Crystal & Symmetry & System & Method & Remark & Result \\
\hline
tetragonal Ba$_3$In$_2$O$_6$ & I4/mmm & - & DFT (r2SCAN) & - & crystallographic density D$_x$ 6.40 g/cm3; formation energy with respect to competing phases -16 meV per atom; atomization energy per atom 4.94 eV atom⁻¹ \\
tetragonal Ca$_3$CTe & P4/mbm & - & DFT (r2SCAN) & - & crystallographic density D$_x$ 3.43 g/cm3; formation energy with respect to competing phases 163 meV per atom; atomization energy per atom 3.93 eV atom⁻¹; DOS at E$_F$ 0.10 per eV per atom \\
rhombohedral Ca$_2$Mg(BO$_3$)$_2$ & R$\bar{3}$m & - & DFT (r2SCAN) & - & crystallographic density D$_x$ 3.18 g/cm3 \\
Gd3Bi5O12 & I-43m & - & DFT (r2SCAN) & - & crystallographic density D$_x$ 8.35 g/cm3; formation energy with respect to competing phases -39 meV per atom; atomization energy per atom 5.12 eV atom⁻¹ \\
amorphous Si28Ge6Se47Te19 & - & - & r2SCAN+rVV10 & a learned potential made the glass & dens. 3.759 g/cm3; Young's modulus (Y) 13.418 GPa; ⟨CN⟩ 2.670; mean bond length 2.378 Å; per-atom formation energy -0.263 eV atom⁻¹ \\
amorphous Ni50W28B22 & - & - & DFT (r2SCAN) & a learned potential made the glass & mass density ρ$_m$ 12.5 g/cm3 \\
trigonal Hf$_2$Ru$_3$Sn & P$\bar{3}$m1 & - & DFT (r2SCAN) & - & crystallographic density D$_x$ 13.00 g/cm3; average nearest-neighbor distance 2.763 Å; unit-cell parameter a 4.537 Å; c-axis lattice parameter 5.580 Å; ⟨d$_{NN}$⟩ (Hf site, 8-fold coordination) 2.776 Å \\
monoclinic NaSr$_5$GeSe$_5$ & Cm & - & DFT (r2SCAN) & - & crystallographic density D$_x$ 4.26 g/cm3; formation energy with respect to competing phases 43 meV per atom; atomization energy per atom 4.19 eV atom⁻¹ \\
tetragonal NaLiTeO$_4$ & I$\bar{4}$ & uniaxially strained by +1.6% along [110] & hybrid DFT (HSE06) & - & crystallographic density D$_x$ 3.170 g/cm3; average nearest-neighbor distance 1.915 Å; d$_{min}$(Te–first shell) 1.811 Å; longest Te bond length in the first coordination shell 1.811 Å; mean lateral strain ε$_{lat}$ -0.677 % \\
tetragonal Sc$_4$AsSe$_3$ & I4/mmm & - & DFT (r2SCAN) & - & crystallographic density D$_x$ 5.00 g/cm3; formation energy with respect to competing phases 11 meV per atom; atomization energy per atom 5.11 eV atom⁻¹; DOS at E$_F$ 0.45 per eV per atom \\
Li16Tl15Zn16NiS32 & P1 & - & r2SCANh & - & crystallographic density D$_x$ 5.28 g/cm3 \\
orthorhombic Co$_5$Ir$_2$Ga & Cmmm & - & DFT (r2SCAN) & - & crystallographic density D$_x$ 12.43 g/cm3; formation energy with respect to competing phases 67 meV per atom; atomization energy per atom 5.13 eV atom⁻¹; DOS at E$_F$ 0.72 per eV per atom \\
hexagonal NaBiNi$_2$Te$_2$ & P6$_3$/mmc & - & DFT (r2SCAN) & - & crystallographic density D$_x$ 7.44 g/cm3; formation energy with respect to competing phases 69 meV per atom; atomization energy per atom 3.23 eV atom⁻¹; DOS at E$_F$ 0.51 per eV per atom \\
amorphous In84Sn11Al5 oxide & - & - & r2SCAN+rVV10 & a learned potential made the glass & dens. 6.709 g/cm3; Young's modulus (Y) 110.359 GPa; ⟨CN_cation⟩ 5.606; mean bond length 2.135 Å; per-atom formation energy -1.851 eV atom⁻¹ \\
trigonal BaZn$_2$As$_2$ & P$\bar{3}$m1 & - & DFT (r2SCAN) & - & crystallographic density D$_x$ 5.73 g/cm3; formation energy with respect to competing phases 40 meV per atom \\
triclinic Bi$_2$Cu$_5$B$_4$O$_{14}$ & P$\bar{1}$ & - & r2SCAN+U & - & crystallographic density D$_x$ 5.61 g/cm3; formation energy with respect to competing phases 13 meV per atom \\
a-Ti$_{15.5}$Ta$_{7.3}$Ge$_{6.3}$Nb$_{2.5}$O$_{68.3}$ & - & - & r2SCAN+rVV10 & a learned potential made the glass & mass density ρ$_m$ 4.90 g/cm3 \\
Li24CuZn7P4 & P3m1 & - & DFT (PBEsol) & - & crystallographic density D$_x$ 2.76 g/cm3; formation energy with respect to competing phases 16 meV per atom; DOS at E$_F$ 0.15 per eV per atom \\
orthorhombic W$_2$BC$_2$ & Imm2 & - & DFT (r2SCAN) & - & crystallographic density D$_x$ 14.26 g/cm3; average nearest-neighbor distance 1.882 Å; unit-cell parameter a 2.844 Å; b 3.282 Å; c-axis lattice parameter 10.05 Å; mean shortest distance from B to any other atom 1.635 Å \\
a-Sn$_{26.7}$In$_{5.9}$Al$_{2.1}$O$_{65.3}$ & - & - & r2SCAN+rVV10 & a learned potential made the glass & dens. 6.437 g/cm3; Young's modulus (Y) 121.259 GPa; ⟨CN_cation⟩ 5.805; mean bond length 2.072 Å; per-atom formation energy -1.812 eV atom⁻¹ \\
Nb5S8 & P312 & - & r2SCAN+rVV10 & - & crystallographic density D$_x$ 4.98 g/cm3; formation energy with respect to competing phases 12 meV per atom; atomization energy per atom 5.83 eV atom⁻¹; DOS at E$_F$ 0.28 per eV per atom \\
tetragonal Sc$_3$Au$_2$Hg & P4/mmm & - & DFT (r2SCAN) & - & crystallographic density D$_x$ 10.08 g/cm3; average nearest-neighbor distance 2.939 Å; unit-cell parameter a 3.418 Å; c-axis lattice parameter 10.29 Å; ⟨d$_{NN}$⟩ (Au site, 8-fold coordination) 2.933 Å \\
amorphous germanium-arsenic-antimony-sulfur (16 at.% Ge, 6 at.% As, 10 at.% Sb and 68 at.% S) & - & - & r2SCAN+rVV10 & a learned potential made the glass & dens. 2.978 g/cm3; Young's modulus (Y) 14.005 GPa; ⟨CN⟩ 2.503; mean bond length 2.289 Å; per-atom formation energy -0.187 eV atom⁻¹ \\
trigonal Nb$_4$Mn$_6$BeZn & P$\bar{3}$m1 & - & DFT (r2SCAN) & - & crystallographic density D$_x$ 7.52 g/cm3; formation energy with respect to competing phases 27 meV per atom; atomization energy per atom 4.27 eV atom⁻¹; DOS at E$_F$ 0.74 per eV per atom \\